Computed values

Zn2SiTe4 in I-42m / r2SCAN + spin-orbit coupling / undoped carriers of each sign (900 K) 2.7e+16 per cm³
YAlF6 in Fm-3m, No. 225, (001) plane strained biaxially by +3%, remaining dimensions unchanged / r2SCAN / energy relative to the unstrained cell 22.14 meV/atom / mean in-plane stress, positive in tension 6.953 GPa
GeRuTe in P21/c, at 300 K / r2SCAN / frequency below which heat is carried (50%) 71 cm-1 / frequency below which heat is carried (90%) 148 cm-1
Zn2SSe in P3m1, No. 156 / PBEsol / lowest optical phonon at the zone centre (negative if imaginary) 60.08 cm⁻¹ / mean lattice thermal conductivity at 300 K 16.88 W/(m K) / lattice thermal conductivity across the c axis at 300 K 17.28 W/(m K) / lattice thermal conductivity along the c axis at 300 K 16.09 W/(m K) / mean lattice thermal conductivity at 300 K with a single isotope of each element 17.69 W/(m K)
Bi4SnS7 in P-3m1, No. 164 / r2SCAN+rVV10 / energy above hull 42 meV/atom / cohesive energy 3.36 eV/atom / density 6.32 g/cm³ / formation energy with spin-orbit coupling -0.318 eV/atom
In2SiS3 in P-1 / r2SCAN+rVV10 / rms displacement along one axis at 0 K (In) 0.056 Å / rms displacement along one axis at 0 K (Si) 0.053 Å / rms displacement along one axis at 0 K (S) 0.061 Å
Bi2TeO6 in P21/c, Te on Bi's site / r2SCAN with HSE06 band edges (remark: further charges may be stable) / transition level above valence band (+1/-1) 3.51 eV / transition level below conduction band (+1/-1) 1.40 eV
Pr2BiO2 (001) surface in I4/mmm, No. 139, terminated by a half layer of Bi, with Pr beneath / r2SCAN / tensile surface stress averaged over directions -0.5 N/m
GeAs in I4mm / HSE06 (remark: doubtful: it includes the strain energy of another functional's geometry) / formation energy 0.08 eV/atom
Fe5As in Cmmm / r2SCAN (remark: doubtful: it relaxed to a cell whose proportions differ from the given one's by over 8%; without LO-TO splitting) / highest zone-center phonon 290 cm-1
Bi5SbS4Te5 in P3m1, No. 156, under biaxial strain of +2% in the (0001) plane / rev-vdW-DF2 / volume 30.8 Å³/atom
NiAuGa2Te4 in I-4, No. 82 / r2SCAN+rVV10 / field gradient Vzz (Ni) -13.2 ×10²¹ V/m² / field gradient's asymmetry (Ni) 0.05 / quadrupole coupling size (Ni) 51.8 MHz / highest NQR line (Ni) 25.9 MHz / field gradient Vzz (Te) -20.9 ×10²¹ V/m² / field gradient's asymmetry (Te) 0.80
RbAlSi in P4/nmm, No. 129 / r2SCAN / permittivity at 633 nm (ε1) 14 / permittivity at 633 nm (ε2) 7.4
InSbSe in Pm, No. 6, Sb-site vacancy, 1a position (0.2, 0, 0.39), optimal growth conditions for forming this defect / r2SCAN+rVV10 with HSE06 band edges / formation energy with Fermi level at valence band top (charge +1) 1.52 eV / formation energy with Fermi level at valence band top (charge 0) 1.48 eV / formation energy with Fermi level at valence band top (charge -1) 2.11 eV
PdPtSb in Pnma / r2SCAN / wavelength (dip in reflectance) 420 nm / reflectance (dip in reflectance) 43 %
Ca6HfO8 in Fm-3m, No. 225, p-type carriers / HSE06 + spin-orbit coupling / Seebeck coefficient at 600 K (doping 1e+18 per cm³) 820 μV/K / Seebeck coefficient at 600 K (doping 1e+19 per cm³) 622 μV/K / Seebeck coefficient at 600 K (doping 1e+20 per cm³) 424 μV/K / Seebeck coefficient at 600 K (doping 1e+21 per cm³) 230 μV/K
AgZnInSe3 in Cm / r2SCAN / lowest optical phonon at the zone centre (negative if imaginary) 31.02 cm⁻¹ / mean lattice thermal conductivity at 300 K 2.079 W/(m K) / mean lattice thermal conductivity at 300 K with a single isotope of each element 2.092 W/(m K)
C18H20CuN4O6 in P-1, No. 2 / HSE06 / sizes of the largest moments within atomic spheres (Cu) 0.72 μB
PbF2 in Fm-3m, No. 225, n-type conduction / r2SCAN + spin-orbit coupling / highest power factor over relaxation time (300 K) 17 ×10¹⁰ W/(m K² s) / highest power factor over relaxation time (600 K) 42 ×10¹⁰ W/(m K² s) / highest power factor over relaxation time (900 K) 69 ×10¹⁰ W/(m K² s)
olivine-type Ca2SnS4 / r2SCAN / magnetic moment 0.00 μB/atom
CuAlGeS4 in I-4, at 300 K / r2SCAN / lattice thermal conductivity 9.2 W/(m K) / isotopically pure lattice thermal conductivity 9.4 W/(m K) / lattice thermal conductivity in 100 nm grains 4.0 W/(m K) / lattice thermal diffusivity 5.1 mm²/s / isochoric heat capacity 1.80 MJ/(m³ K) / heat capacity weighted anharmonic linewidth percent of frequency 1.7
cation-ordered rock-salt Li3NbO4 (110) on top of orthorhombic LaYO3 (100) / r2SCAN+rVV10 / work of separation 1.02 J/m² / shortest distance across 1.82 Å / interface dipole -0.322 eV
In2Sn7 in P-31m, No. 162 / r2SCAN / volume 27.3 Å³/atom
ScMg2Pd3 in P4/mmm, No. 123 / r2SCAN / shear modulus 24.0 GPa / Young's modulus 66.9 GPa / Poisson ratio 0.40 / density 6.93 g/cm³ / hydrostatic bulk modulus 106 GPa / universal anisotropy index 8.2